Calculated properties

PBE predicts that chromium niobium silicide (Cr2Nb4Si5) (Ibam, no. 72) has a unit cell volume (Z = 4) of 637.1 Å³ and a volume per atom of 14.48 Å³.
r²SCAN+rVV10 gives Cu5GaO3S (P21/c, no. 14) a unit cell volume of 1000 Å³ and a number of formula units Z of 8.
WC predicts that B2 CoGa (Pm-3m) has a unit cell volume of 23.35 Å³ and a number of atoms in the cell of 2.
LDA gives spinel MgSc2Se4 (Fd-3m) a unit cell volume (56 atoms) of 1345 Å³.